Simulation summary

[HSE] KTaMoO6 (potassium tantalum molybdenum oxide) [Cc]: cell volume V = 583.2 Å³, number of formula units Z = 4
[GGA-PBEsol] PtKS6I [P312]: cell volume V (9 atoms) = 241.8 Å³, volume per atom = 26.86 Å³